{"compound": "Sr3Al3Ge2SbO14", "space_group": "P321, #150", "system": "mobile holes (h⁺)", "method": "HSE06 + SOC", "remark": "The holes are so heavy that they may hop rather than move in bands, which the calculation assumes", "absolute Seebeck coefficient S(T = 600 K) at doping level N = 1e+18 cm⁻³ [uV/K]": 814, "absolute Seebeck coefficient S(T = 600 K) at doping level N = 1e+19 cm⁻³ [uV/K]": 615, "absolute Seebeck coefficient S(T = 600 K) at doping level N = 1e+20 cm⁻³ [uV/K]": 417, "absolute Seebeck coefficient S(T = 600 K) at doping level N = 1e+21 cm⁻³ [uV/K]": 220}
{"compound": "Li3Mn2US6", "space_group": "C2/m, #12", "method": "DFT (r2SCAN)", "formation energy relative to the convex hull [meV atom⁻¹]": 0.0, "cohesive energy [eV per atom]": 4.32, "calculated density [g/cc]": 4.28, "energy of formation including the spin-orbit interaction [eV per atom]": -1.460}
{"compound": "La3(SeO3)4F", "space_group": "P6_3mc, #186", "method": "DFT (r2SCAN)", "volume per atom [Å³ per atom]": 18.3}
{"compound": "FeIr5Al6", "space_group": "Cmmm, #65", "method": "DFT (r2SCAN)", "volume-normalised absorption cross-section of a small spherical particle in water over 400–700 nm [μm²/μm³]": 15, "volume-normalised absorption cross-section of a small spherical particle in water over 700–1350 nm [μm²/μm³]": 8.0}
{"compound": "BaNiTeO6", "space_group": "P312, #149", "method": "r2SCAN+U", "pressure coefficient of the band gap dE_g/dP [meV/GPa]": 16.6, "calculated bandgap volume deformation potential αV [eV]": -1.70, "calculated direct band gap deformation potential ∂Eg,dir/∂ln V [eV]": -1.70, "bulk modulus −V(∂P/∂V) [GPa]": 103}
{"compound": "Ag2Au2Sn", "space_group": "P4/mbm, #127", "method": "DFT (r2SCAN)", "optical dielectric constant (real part, 633 nm)": -20, "ε2 at 633 nm": 13}
{"compound": "Cs3K3SrI8", "space_group": "R-3m, #166", "method": "r2SCAN+rVV10", "volume per atom [Å³ per atom]": 51.6}
{"compound": "Ti2PtAl3", "space_group": "Cmmm, #65", "method": "DFT (r2SCAN)", "remark": "metallic, and in good metals electrons carry most of the heat", "electron thermal conductivity ke at 300 K (WF law) [W m-1 K-1]": 29, "bulk modulus divided by modulus of rigidity": 1.73, "speed of longitudinal sound waves [km/s]": 6.17, "transverse speed of sound [km/s]": 3.53, "average acoustic velocity [km/s]": 3.92, "T_Debye [K]": 469, "theoretical minimum κL [W m-1 K-1]": 1.2}
{"compound": "scheelite-type RbOsO4", "method": "DFT (r2SCAN)", "highest magnetic moment on any atom [Bohr magnetons]": 0.30, "magnetic polarization J [T]": 0.00, "FM stabilisation energy against the most favourable competing order [meV per magnetic atom]": -8}
{"compound": "MgP2O6", "space_group": "C2/c", "system": "electrons", "method": "HSE06 + SOC", "absolute Seebeck coefficient S(T = 900 K) at doping level N = 1e+18 cm⁻³ [uV/K]": -549, "absolute Seebeck coefficient S(T = 900 K) at doping level N = 1e+19 cm⁻³ [uV/K]": -352, "absolute Seebeck coefficient S(T = 900 K) at doping level N = 1e+20 cm⁻³ [uV/K]": -168}
{"compound": "SiPN3", "space_group": "P2_1, #4", "system": "mobile holes (h⁺)", "method": "HSE06 + SOC", "absolute Seebeck coefficient S(T = 600 K) at doping level N = 1e+18 cm⁻³ [uV/K]": 755, "absolute Seebeck coefficient S(T = 600 K) at doping level N = 1e+19 cm⁻³ [uV/K]": 557, "absolute Seebeck coefficient S(T = 600 K) at doping level N = 1e+20 cm⁻³ [uV/K]": 360, "absolute Seebeck coefficient S(T = 600 K) at doping level N = 1e+21 cm⁻³ [uV/K]": 172}
{"compound": "Sc3Ru2Sn", "space_group": "P4/mmm", "system": "119Sn Mössbauer spectrum", "method": "DFT (r2SCAN)", "Sn Mössbauer shift δ (w.r.t. CaSnO3 or SnO2) [mm/s]": 1.89, "quadrupole splitting ΔEQ of Sn [mm/s]": 0.55, "Vzz(Sn) [×10²¹ V/m²]": -6.59, "EFG asymmetry (Sn)": 0.00}
{"compound": "CsSr2Nb3O10", "space_group": "P4/mmm", "method": "DFT (r2SCAN)", "bulk modulus B [GPa]": 97}
{"compound": "Fe2VO4", "space_group": "C2/m", "method": "r2SCAN+U", "minimum iron–oxygen bond distance d_min [angstrom]": 1.89, "minimum vanadium–oxygen bond distance d_min [angstrom]": 2.01}
{"compound": "LuBi3O6", "space_group": "R-3, #148", "method": "DFT (r2SCAN)", "mh* (ab plane) [m_0]": 1.6, "mh* along c [m_0]": 4.5}
{"compound": "Fr2LiHoBr6", "space_group": "Fm-3m", "method": "hybrid DFT (HSE06)", "remark": "4f levels left out", "calculated minimum vertical gap between the valence and conduction bands [eV]": 5.45, "calculated band gap in the presence of spin-orbit coupling [eV]": 5.28, "calculated minimum direct band gap with spin-orbit coupling [eV]": 5.28}